First-principles data

YCuHfS4 [Imma], (011) surface, ending in half a plane of Y over Cu, from the bulk band edges by r²SCAN -> surface electron affinity (EA) 3.34 eV
VZnO3(010) slab [Cmcm], film 5.1 angstroms in thickness by GGA-PBEsol -> surface electron affinity (EA) 4.76 eV
Cu3PSe3S [Cm], (010) surface, ending in CuPSeS over CuSe, from the bulk band edges by r²SCAN -> surface electron affinity (EA) 5.22 eV
PbAt2, 2D form, 180°-twisted bilayer, At-on-At stacking by SCAN+rVV10 -> electron affinity (EA) 3.91 eV